Nb₂N in I4₁/amd
functional: DFT-PBEsol
cell volume: 156.0 Å³
number of formula units Z: 4

Rb2NaRhI6 in P-3m1
functional: PET-MAD-S 1.6 (machine-learned potential)
unit-cell volume: 411.2 Å³
number of atoms in the cell: 10